With PET-OMat, Reuss's bound at 300 K (on a structure that the potential relaxed and DFT didn't), we obtain for nickel manganese oxide (Ni3MnO4) in R-3m a Reuss bulk modulus at 300 K by a learned potential of 166 GPa.